Calculated properties

- Rb2NpPuO6 in Fm-3m: r2SCAN meta-GGA mean electron mass 3.80 m_e
- Ba2HfS4 in Pnma: r2SCAN+rVV10 mean electron mass 0.57 m_e
- Na3Np2TaN6 in C2/m: r2SCAN meta-GGA mean electron mass 1.20 m_e
- Ra2PdO3 in Immm: r2SCAN meta-GGA mean electron mass 0.42 m_e
- BaSr2IrO5 in Immm: r2SCAN meta-GGA mean electron mass 1.50 m_e
- Fr3NaCl4 in Amm2: r2SCAN+rVV10 mean electron mass 0.41 m_e
- C8H6N2O in P21/c: r2SCAN+rVV10 mean electron mass 4.90 m_e
- SrBiFeSnO6 in R3: DFT (PBEsol) (remark: not the ground state; doubtful: two programs disagree under PBEsol) mean electron mass 2.83 m_e
- CaZn4SeTe4 in Imm2: r2SCAN+D3(BJ) mean electron mass 0.16 m_e
- C6H6N4S4 in C2/c: r2SCAN+rVV10 mean electron mass 3.60 m_e
- MgSiTeO6 in P-31c: r2SCAN meta-GGA mean electron mass 0.53 m_e
- Cu3AgCd2I8 in C2: DFT (PBEsol) mean electron mass 0.21 m_e
- Sr2Sb2Se5 in Ima2: r2SCAN+rVV10 mean electron mass 0.17 m_e
- K2AgU2Se6 in C2/m: r2SCAN+rVV10 mean electron mass 2.80 m_e
- Ca2MgBr6 in C2/m: r2SCAN+rVV10 mean electron mass 0.42 m_e
- Rb2LiAlBi2 in Ibam: r2SCAN+rVV10 mean electron mass 0.12 m_e